{"compound": "ReKRbBr6", "space_group": "#163", "method": "r²SCAN+rVV10", "absolute value of eQV_zz/h at the potassium nucleus [MHz]": 1.22, "highest ν_NQR(K) [MHz]": 0.611, "Vzz(Re) [×10²¹ V/m²]": -0.189, "asymmetry parameter of the electric field gradient at Re": 0.00, "absolute value of eQV_zz/h at the rhenium nucleus [MHz]": 8.88, "highest ν_NQR(Re) [MHz]": 2.66}